DFT results

When electron transport in orthorhombic MoMg₃N₄ (space group Pmn2₁, #31) is calculated with HSE06 + spin-orbit coupling, the thermopower at 300 K for a doping level of 1e+18 cm⁻³ is -738 uV/K, the thermopower at 300 K for a doping level of 1e+19 cm⁻³ is -540 uV/K, the thermopower at 300 K for a doping level of 1e+20 cm⁻³ is -344 uV/K and the thermopower at 300 K for a doping level of 1e+21 cm⁻³ is -158 uV/K.
We ran r2SCAN + spin-orbit coupling on electrons in Cs2PtF6 (space group P-3m1) (remark: The electrons are so heavy that they may hop rather than move in bands, which the calculation assumes) and found that its thermopower at 300 K for a doping level of 1e+18 cm⁻³ is -756 uV/K, its thermopower at 300 K for a doping level of 1e+19 cm⁻³ is -557 uV/K, its thermopower at 300 K for a doping level of 1e+20 cm⁻³ is -359 uV/K and its thermopower at 300 K for a doping level of 1e+21 cm⁻³ is -165 uV/K.
We ran r2SCAN + spin-orbit coupling on electron transport in tetragonal SnHgCu₂S₄ (space group I4̄2m, #121) (remark: The undoped crystal's own electrons and holes change the coefficient by 10 μV/K or more up to 10¹⁸ per cm³ at 300 K, up to 10¹⁹ at 600 K and up to 10¹⁹ at 900 K, and the second set's often at heavier doping and lower temperature too. Those values hang on the gap, and on giving electrons and holes the same relaxation time. r2SCAN usually makes a gap too narrow. HSE06 gives these bands a gap of 0.70 eV) and found that its thermopower at 300 K for a doping level of 1e+18 cm⁻³ is -78 uV/K, its thermopower at 300 K for a doping level of 1e+19 cm⁻³ is -60 uV/K and its thermopower at 300 K for a doping level of 1e+20 cm⁻³ is -28 uV/K.
We ran r2SCAN + spin-orbit coupling on electron transport in monoclinic Sr₅SeS₄ (space group C2/m, #12) and found that its thermopower at 300 K for a doping level of 1e+18 cm⁻³ is -496 uV/K, its thermopower at 300 K for a doping level of 1e+19 cm⁻³ is -300 uV/K, its thermopower at 300 K for a doping level of 1e+20 cm⁻³ is -125 uV/K and its thermopower at 300 K for a doping level of 1e+21 cm⁻³ is -32 uV/K.
We ran HSE06 + spin-orbit coupling on positive charge carriers (holes) in monoclinic NbCuO₃ (space group P2₁/c, #14) and found that its thermopower at 300 K for a doping level of 1e+18 cm⁻³ is 710 uV/K, its thermopower at 300 K for a doping level of 1e+19 cm⁻³ is 512 uV/K, its thermopower at 300 K for a doping level of 1e+20 cm⁻³ is 315 uV/K and its thermopower at 300 K for a doping level of 1e+21 cm⁻³ is 135 uV/K.
We ran r2SCAN + spin-orbit coupling on positive charge carriers (holes) in rhombohedral SrGa₂O₇B₂ (space group R32, #155) (remark: The holes are so heavy that they may hop rather than move in bands, which the calculation assumes) and found that its thermopower at 300 K for a doping level of 1e+18 cm⁻³ is 815 uV/K, its thermopower at 300 K for a doping level of 1e+19 cm⁻³ is 617 uV/K, its thermopower at 300 K for a doping level of 1e+20 cm⁻³ is 418 uV/K and its thermopower at 300 K for a doping level of 1e+21 cm⁻³ is 218 uV/K.
We ran HSE06 + spin-orbit coupling on positive charge carriers (holes) in tetragonal ScYO₂S (space group P4mm, #99) and found that its thermopower at 300 K for a doping level of 1e+18 cm⁻³ is 663 uV/K, its thermopower at 300 K for a doping level of 1e+19 cm⁻³ is 467 uV/K, its thermopower at 300 K for a doping level of 1e+20 cm⁻³ is 285 uV/K and its thermopower at 300 K for a doping level of 1e+21 cm⁻³ is 135 uV/K.
We ran r2SCAN + spin-orbit coupling on electrons in LiMgAsO4 (space group Pnma) and found that its thermopower at 300 K for a doping level of 1e+18 cm⁻³ is -405 uV/K, its thermopower at 300 K for a doping level of 1e+19 cm⁻³ is -214 uV/K and its thermopower at 300 K for a doping level of 1e+20 cm⁻³ is -69 uV/K.